Calculated properties

At the r2SCAN+DMFT at 600 K with no U on the anions and a fixed double counting level, Co1 Fe3 S4 (P-42m) (double counting: fixed, bands: r2scan, kelvin: 600, wavelength: 5000) (remark: as a metal, which may be false) shows an Eg from paramagnetic DMFT optics of 0.0 eV, a DMFT-calculated reflectivity R at λ = 5000 nm of 64 %, a DMFT absorption coefficient at 5000 nm of 17.4 per μm, a DMFT optical spectral weight below 0.5 eV relative to band theory of 99 %, a solar absorptance αs of a planar surface (DMFT) of 52 % and a DMFT luminous transmittance of a 10 nm thick metallic film of 52 %.